First-principles data

mercury cadmium telluride HgCd$_{7}$Te$_{8}$ (F-43m, no. 216), tellurium antisite on the mercury site (TeHg); DD-RSH-CAM (remark: further charges may be stable); (2+/1+) double donor level above the valence band 0.36 eV; (2+/1+) double donor level below the conduction band 1.28 eV; (1+/0) donor level above the valence band 0.53 eV; (1+/0) donor level below the conduction band 1.11 eV
tetragonal perovskite TiPbO$_{3}$, substitutional chlorine on the oxygen site (ClO), site 1b at 0.5 0.5 0.84; HSE (remark: further charges may be stable); (1+/0) donor level above the valence band 2.32 eV; (1+/0) donor level below the conduction band 0.80 eV